First-principles data

ordered Ba0.25Sr0.5Ca0.25Se (space group P2/m) by hybrid DFT (HSE06) -> calculated least direct gap 2.91 eV, calculated band gap with spin-orbit coupling 2.77 eV, calculated least direct gap with spin-orbit coupling 2.77 eV
TaTl2RbSe4 (space group I-42m) by r2SCAN+rVV10 -> field gradient Vzz (Ta) 9.09 ×10²¹ V/m², field gradient's asymmetry (Ta) 0.00, quadrupole coupling size (Ta) 697 MHz, highest NQR line (Ta) 149 MHz, field gradient Vzz (Se) -5.69 ×10²¹ V/m², field gradient's asymmetry (Se) 0.79
Hf4C2BiSe (space group P-6m2) by DFT (r2SCAN) -> field gradient Vzz (C) 0.18 ×10²¹ V/m², field gradient's asymmetry (C) 0.00, field gradient Vzz (Bi) -41.3 ×10²¹ V/m², field gradient's asymmetry (Bi) 0.00, quadrupole coupling size (Bi) 422 MHz, highest NQR line (Bi) 70.3 MHz
Sc3PN (space group Cmcm) by DFT (r2SCAN) -> field gradient Vzz (P) -2.91 ×10²¹ V/m², field gradient's asymmetry (P) 0.15, field gradient Vzz (N) -1.39 ×10²¹ V/m², field gradient's asymmetry (N) 0.51, quadrupole coupling size (N) 0.688 MHz, highest NQR line (N) 0.603 MHz
IrCuSiS4 (space group Imma) by DFT (r2SCAN) -> highest phonon frequency 474 cm-1, highest longitudinal phonon frequency at gamma 474 cm-1, mean phonon frequency 273 cm-1, Debye temperature of the mean phonon frequency 524 K, widest phonon gap 0 cm-1, zero point energy 50.8 meV/atom
Pm-3m AuZn(110) on P-4m2 InGaP2(100) [zincblende (110)], fit 2 by r2SCAN+rVV10 with HSE06 band edges (remark: this method failed a lab check: a barrier's change between two metals on one substrate) -> electron barrier 0.977 eV, hole barrier 0.803 eV
MnB (space group Cmcm) by DFT (r2SCAN) -> interband ε2 (0.5 eV) 51, interband ε2 (0.75 eV) 38, interband ε2 (1 eV) 33, interband ε2 (1.25 eV) 30, interband ε2 (1.5 eV) 26, interband ε2 (2 eV) 21
Ga3YBaO7 (space group Cmm2) by DFT (r2SCAN) -> distance to the next valence band 0.00 eV